Computed values

## InNb4C3 (No. 194)
r2SCAN results
interband ε2 (3 eV): 18
interband ε2 (5 eV): 12

## CaAl2Si2-type Mg2BaAs2, Mg monovacancy
r²SCAN+rVV10 with HSE06 band edges results
unpaired electrons (charge -1): 1
unpaired electrons (charge -2): 0.00

## MgSr2Sb2 (No. 36)
r²SCAN+rVV10 and r²SCAN results
strongest Raman line: 108 cm-1
strongest Raman line percent of area: 16
strongest Raman line efficiency: 530 ×10⁻⁹ per cm per sr
total Raman efficiency: 3200 ×10⁻⁹ per cm per sr
mean electronic permittivity: 8.34

## Rb2Tl3NpS6 (C2/m)
r²SCAN+rVV10 results
volume: 29.6 Å³ per atom

## Ag4OF2 (No. 139)
r2SCAN results
colour CIELAB (L*): 54
colour CIELAB (a*): 0.00
colour CIELAB (b*): -1
colour CIELAB (C*): 1

## Fe2TlRbCl8 (No. 12)
r²SCAN+U+rVV10 results
field gradient Vzz (Rb): -4.42 ×10²¹ V/m²
field gradient's asymmetry (Rb): 0.54
quadrupole coupling size (Rb): 14.3 MHz
highest NQR line (Rb): 7.48 MHz
field gradient Vzz (Tl): -10.1 ×10²¹ V/m²
field gradient's asymmetry (Tl): 0.46

## NbAlSrBaO6 (No. 216)
HSE06+BSE results
binding energy of the lowest direct exciton: 0.771 eV
refractive index at 589 nm with excitons: 2.232

## ordered Cd0.25Zn0.75Se (No. 215), Cd monovacancy, in the growth that favours it most
r²SCAN with HSE06 band edges results
remark: further charges may be stable
formation energy with Fermi level in mid gap: 1.32 eV

## GaIr2Sr2Ge (No. 99)
r2SCAN results
states at Fermi level with spin-orbit coupling: 0.49 per eV per atom

## MoSn2NaF8 (No. 2)
HSE06 results
calculated band gap: 3.42 eV

## FeScTeO6 (P42nm)
r²SCAN+U results
Curie Weiss temperature: -51 K

## amorphous Si13.3Al12.4B12.4La4.7O29.7N27.4
r²SCAN+rVV10 results
remark: a learned potential made the glass
harmonic heat capacity (100 K): 0.203 J/(g K)
harmonic heat capacity (150 K): 0.331 J/(g K)
harmonic heat capacity (200 K): 0.445 J/(g K)
harmonic heat capacity (250 K): 0.542 J/(g K)
harmonic heat capacity (300 K): 0.624 J/(g K)
harmonic heat capacity (400 K): 0.746 J/(g K)

## Nb2Te3O11 (No. 18)
r2SCAN results
mean Bader basin volume (Nb): 9.3 Å³
mean Bader basin volume (Te): 18.1 Å³
mean Bader basin volume (O): 15.9 Å³

## RhSeF (No. 12)
r²SCAN+rVV10 results
elastic constant (C11): 52.2 GPa
elastic constant (C12): 28.4 GPa
elastic constant (C13): 48.5 GPa
elastic constant (C22): 162 GPa
elastic constant (C23): 52.8 GPa
elastic constant (C33): 84.7 GPa

## SnZn3Au4La2 (No. 115)
r2SCAN results
volume: 21.5 Å³ per atom

## ZrK4Te4 (No. 137)
r²SCAN+rVV10 results
vibrational free energy (50 K): 16 meV/atom
vibrational free energy (100 K): 7 meV/atom
vibrational free energy (200 K): -26 meV/atom
vibrational free energy (298 K): -71 meV/atom
vibrational free energy (600 K): -252 meV/atom
vibrational free energy (1000 K): -553 meV/atom

## In3Au5 (No. 65)
r2SCAN results
unscreened plasma energy of free electrons: 7.64 eV
least unscreened plasma energy over polarisations: 6.99 eV
lowest plasmon: 10.17 eV
plasmonic quality −ε1/ε2 at 633 nm: 1.4
sunlight absorbed by an opaque piece: 17 %
daylight through a 10 nm film: 23 %

## a-SiO2/largely crystalline HfO2 with a mixed WO_x–YO_x layer (75% W, 25% Y)
r2SCAN results
remark: a learned potential made the glass
threshold shift: -0.235 V
added thickness: 3.928 Å
energy per cation from its crystalline oxide: -0.001 eV

## La3GaSb (P21/m)
r²SCAN+rVV10 results
elastic constant (C44): 31.7 GPa
elastic constant (C55): 22.8 GPa
elastic constant (C66): 45.2 GPa
elastic constant (C15): 6.2 GPa
elastic constant (C25): 6.9 GPa
elastic constant (C35): 2.8 GPa

## GaN–amorphous B0.8Ti0.2O1.6 interface
r²SCAN with hybrid band edges results
remark: a learned potential made the glass; this method failed a lab check: barrier for electrons
electron barrier: 2.40 eV

## RuSb2S (No. 14)
r2SCAN results
volume: 22.9 Å³ per atom

## Sn3CuCa2 (No. 25)
r2SCAN results
field gradient Vzz (Cu): -3.26 ×10²¹ V/m²
field gradient's asymmetry (Cu): 0.97
quadrupole coupling size (Cu): 17.3 MHz
highest NQR line (Cu): 9.91 MHz

## Sc4Ca3O8 (No. 63)
r2SCAN results
contrast of the reflectance between polarisations at 633 nm: 10 points
mean ε2 of the transitions between bands from 800 to 2500 nm: 7.0
mean absorption of a small sphere in water from 700 to 1350 nm: 35.2 μm² per μm³
mean absorption of a small sphere in water from 400 to 700 nm: 9.1 μm² per μm³

## silver tetrafluoroaurate (AgAuF4) (No. 70)
r2SCAN results
nearest neighbours (Au–F): 1.95 Å
nearest neighbours (Ag–F): 2.48 Å